Simulation summary

With LDA, we obtain for a neutral Ca interstitial in CaLaAl2Si2 (space group P-3m1) (24-atom cell) an average DOS within approximately ±0.4 eV of the Fermi level of 0.414 states/eV per atom. With PBEsol, we obtain for MnAl3 (space group I4/mmm, no. 139) (remark: doubtful: the average over energy may be far from the value at the Fermi level itself, and can even change the other way) an average DOS within approximately ±0.4 eV of the Fermi level of 0.421 states/eV per atom and an electron spin polarization in an energy window around EF of -6.24 %. With mTASK, we obtain for NaLuTe2 (space group P-6m2, no. 187) an average DOS within approximately ±0.4 eV of the Fermi level of 0.373 states/eV per atom. With optB88-vdW, we obtain for Ti substituting for Ta (site 2 of 7) in Ta15Nb (space group Cmmm) (1 in 45) an average DOS within approximately ±0.4 eV of the Fermi level of 1.383 states/eV per atom. With LAK, we obtain for Zr7TiC2N2 (space group Imm2, no. 44) an average DOS within approximately ±0.4 eV of the Fermi level of 0.533 states/eV per atom. With r2SCAN, we obtain for PdPt3Al8 (space group Pm-3m, no. 221) (remark: doubtful) an average DOS within approximately ±0.4 eV of the Fermi level of 0.323 states/eV per atom. Calculations on MgSc2InN (space group P4/mmm, no. 123) with HSE06 yield an average DOS within approximately ±0.4 eV of the Fermi level of 0.127 states/eV per atom. With AM05, we obtain for Ni2AlSi2 (space group P-3m1, no. 164) an average DOS within approximately ±0.4 eV of the Fermi level of 0.295 states/eV per atom. Calculations on a neutral Hf vacancy in Hf2V3Co (space group R-3m, no. 166) (24-atom supercell) with HSE03 yield an average DOS within approximately ±0.4 eV of the Fermi level of 0.941 states/eV per atom. With HSE12, we obtain for a Ni atom occupying a Co lattice site in Y2CoPtC (space group P4/mmm, no. 123) (1-in-6 replacement) an average DOS within approximately ±0.4 eV of the Fermi level of 0.326 states/eV per atom. With AM05, we obtain for Ta3Nb2CrC6 (space group P3m1, no. 156) an average DOS within approximately ±0.4 eV of the Fermi level of 0.412 states/eV per atom, an electron spin polarization in an energy window around EF of 15.92 % and a maximum local spin moment of 1.877 μB. With PBEsol, we obtain for Ti2CoPtNi2Zn2 (space group C222, no. 21) an average DOS within approximately ±0.4 eV of the Fermi level of 0.497 states/eV per atom, a polycrystalline shear modulus in the Voigt-Reuss-Hill approximation of 76.24 GPa, a Hill-averaged Young's modulus of 202.3 GPa, a maximum zone-centre vibrational frequency of the computational cell of 314.8 1/cm, an energy of mixing ΔE_mix (reference states: TiPtNiZn and TiCoNiZn, both in space group I-4m2) of 13.19 meV atom⁻¹ and a Poisson's ratio (Voigt–Reuss–Hill average) of 0.327.